BiGaO2 (space group No. 166), (01-12) surface plane | r²SCAN | WF 3.75 eV
CaPtTeO6 (space group No. 149) | HSE06 | calculated band gap 4.09 eV
CsK4Ag3F12 (space group No. 204) | HSE06 | largest magnitude of the magnetisation integrated over one Ag-centred atomic sphere 0.41 μ_B
lithium superoxide (space group No. 71) | r²SCAN | ω_p (E ∥ a) 2.7 eV | plasma frequency along the b axis 4.8 eV | c-axis plasma frequency 2.2 eV
CuC3N3H4Br (space group P-1) | r2SCAN+rVV10 | size of the Br NMR quadrupolar coupling C_Q 86.9 MHz | highest Br NQR frequency 45.1 MHz
Ba6Co2ON6 (space group No. 148) | r2SCAN+SOC | spin-only saturation magnetization μ₀M_s 0.22 T
RbCrH2F6 (space group No. 15) | r2SCAN+U+rVV10 | net magnetization 0.27 T
Au(111) in contact with Ti-terminated Ti3SiC2(0001) | r2SCAN+rVV10 | work of interfacial separation per unit area 4.37 J/m² | adhesion work (no more than twice the surface energy of the metal) 2.45 J/m² | contact angle 0 deg | interfacial spacing d 2.23 Å
amorphous Zr–Al–O–N (25.8 at.% Zr, 13.9 at.% Al, 36.2 at.% O and 24.1 at.% N) | r2SCAN with HSE06's shift (remark: a learned potential made the glass) | calculated Tauc band gap 3.549 eV | n (λ = 633 nm) 2.327
sinoite (disilicon dinitride oxide), (F_{O}–P_{Si}) defect complex | r²SCAN | (+2/+1) defect level above the top of the valence band 1.26 eV | (+1/0) defect level above the top of the valence band 1.67 eV | (0/-2) defect level above the top of the valence band 4.54 eV
Pb2SbI (space group No. 166), Co_{i} | a hydrogen-like model (on r2SCAN+rVV10's band mass) (remark: a hydrogen-like estimate) | acceptor charge transition level referenced to the VBM 0.00 eV | deepest defect energy level (above the VBM or below the CBM, whichever is closer) 0.00 eV
ReMoB2 (space group No. 38) | HSEsol | softest optical mode frequency at q = 0 (negative if unstable) 152.5 cm^-1
ZnAlSbTe (space group R3m), interstitial H | HSE06 | (+1/-1) defect level above the top of the valence band 0.95 eV | (+1/-1) defect level below the bottom of the conduction band 1.10 eV
ordered TaW0.5Mo0.5 (space group No. 225) | LDA (VWN) | average DOS within approximately ±0.2 eV of the Fermi level 0.667 states/eV per atom | average band velocity magnitude at E_F 7.177 10⁵ m/s
K2Hg3Ge2S8 (space group C2) | r2SCAN+rVV10 | number of electrons in occupied 4p states per Ge atom 2.2 | number of electrons in occupied 3p states per S atom 4.8 | occupied S 3p band center relative to the valence band maximum -2.41 eV
trigonal GeO2(10-11) with a tetragonal Sr4As2O(001) overlayer | r2SCAN+rVV10 | minimum distance across the interface d_min 2.31 Å
titanium disulfide (space group No. 186), biaxially strained by +1.6% in the (0001) plane | HSE12 | calculated smallest valence-to-conduction band gap at the same k-point 1.507 eV
VIrBe4 (space group F-43m), (100) surface | PBEsol | surface energy per unit area 3.09 J/m²
MgZr3Ti2 (space group No. 123) | r²SCAN | energy width ΔE of the hyperbolic window 0.00 eV | average interband contribution to Im(ε) in the 800–2500 nm range 45
Rb3Y2TiTe6 (space group No. 12) | r2SCAN+rVV10 | hull distance 31 meV atom⁻¹ | E_coh 4.02 eV per atom | mass density 4.91 g/cm3
ordered Mg0.5Zn0.5S (space group No. 26), Li_{Mg} | r2SCAN with HSE06 band edges | ZPL position for electron capture by a center of charge 0 3.08 eV | reorganization energy for electron capture by the q = 0 defect 0.67 eV | mean phonon energy ħω for electron capture at q = 0 29 meV | S (Huang–Rhys, lower bound) for e⁻ capture at q = 0 23.4 | classical barrier for nonradiative electron capture in the 0 charge state 2.17 eV | vertical emission energy for radiative electron capture by the 0 state 2.41 eV
sodium hydrosulfide (space group No. 129) | rev-vdW-DF2 | power reflection coefficient at 589 nm 10.04 % | 589 nm refractive index 1.928 | k at 589 nm 0.000 | 193 nm refractive index 2.513 | k at 193 nm 0.938
In4BiP3 (space group P-43m) | BLYP | E_form -0.18 eV per atom
MnCr2F8 (space group No. 121) | r2SCAN+U | hull distance 42 meV atom⁻¹ | mass density 4.21 g/cm3
Cd2SnSiBi4 (space group No. 82) | HSE06 | E_form 0.11 eV per atom
stannite Cu2ZnSiTe4 (space group I-42m), P on Si's site, in the growth that favours it most | r2SCAN+rVV10 with HSE06 band edges | formation energy at the VBM for charge state +1 1.38 eV | formation energy at the VBM for charge state 0 1.77 eV | formation energy at the VBM for charge state -1 2.58 eV
orthorhombic InGaN2(010) [wurtzite (10-10)] with a marcasite-type NiSb2(110) overlayer | r2SCAN+rVV10 (remark: this method failed a lab check: work of separation) | interface separation energy 1.69 J/m²
MgAl2GeN4 (space group No. 65) | HSEsol | atomic volume 8.6 Å³ per atom
cubic ZrO2(111) contacted by α-Co2Si(001) | r2SCAN+rVV10 with HSE06 band edges (remark: this method failed a lab check: a barrier's change between two metals on one substrate) | Schottky barrier Φ_n 1.38 eV | Schottky barrier Φ_p 3.62 eV
MnFe2CoPt2 (space group P4mm), (110) surface, 7.4 Å film | rMS-RPBEl (remark: doubtful: it includes the strain energy of another functional's geometry) | surface energy per unit area 2.11 J/m²
RuOF (space group P21/c) | r²SCAN | number of electrons in occupied 4d states per Ru atom 6.3 | occupied Ru 4d band center relative to the Fermi level -2.67 eV | number of electrons in occupied 2p states per O atom 4.7 | occupied O 2p band center relative to the Fermi level -5.93 eV | number of electrons in occupied 2p states per F atom 5.6 | occupied F 2p band center relative to the Fermi level -6.80 eV
AcBiTiO6 (space group P-31c) | r2SCAN+SOC | valence-band spin splitting Δ_v 0.00 meV | valence-band spin-splitting strength α_v 0.00 eV Å | conduction-band spin splitting 0.00 meV | spin-splitting coefficient α for conduction electrons 0.00 eV Å